DFT results

Compound	Symmetry	Case	Theory	Result
AuPt4Sb3Sr2	P-4m2, no. 115	-	DFT-r2SCAN	computed band gap 0.00 eV
S2SeY3	P-3m1, no. 164	-	DFT-r2SCAN	resistivity times mean free path along worst axis 13.9 ×10⁻¹⁶ Ω m²
B3Co2Ta	Pnma, no. 62	-	DFT-r2SCAN	magnetisation 0.38 T; spin polarisation at Fermi level -8 %
IO2PbSb	P21/m, no. 11	(010) slab, 10.6 Å thick layer	MS0	surface ionization energy 5.52 eV